monoclinic As1 Br8 Cl7 Ga8 (C2) by rev-vdW-DF2 => unit cell volume 1426 Å³, number of formula units Z 2
AgAu2 (Cmcm) by PET-MAD-S 1.6 (machine-learned potential) => volume of the unit cell (12 atoms) 212.1 Å³, volume per atom 17.68 Å³
trigonal Au1 Co1 Cu1 Sn1 (P3m1) by vdW-DF3-opt1 => unit cell volume 67.10 Å³, number of formula units Z 1
Ni3In2Sb (P3m1) by DFT-LDA => unit cell volume (Z = 6) 587.2 Å³